DFT results

amorphous aluminum tantalum oxide (Ta/(Al+Ta) = 0.5) was studied in r²SCAN+rVV10 (remark: a learned potential made the glass), where its phonon contribution to the entropy at room temperature equals 2.08 k_B per atom and its E_ZPE equals 80.4 meV atom⁻¹.
Y7Ni2TeSe [Imm2] was studied in PBEsol+DMFT, where its electronic specific heat coefficient equals 20.80 mJ/(mol K²).